Calculations on La2O2(O2) (space group C2/m) with r2SCAN yield a conventional cell volume of 187.3 Å³, a number of formula units Z of 2 and a volume per atom of 15.61 Å³.
With EAM (force field), we obtain for Co7PtPd6 (space group P4/mmm) a conventional cell volume of 183.7 Å³ and a number of formula units Z of 1.
Calculations on ordered Ta1.5Nb0.5Co (space group Fmm2) with MS0 yield a conventional cell volume of 360.6 Å³ and a number of atoms in the cell of 24.
Calculations on hexagonal Gd2O3 (space group P-3m1) with PBE yield a conventional cell volume (5 atoms) of 72.33 Å³ and a volume per atom of 14.47 Å³.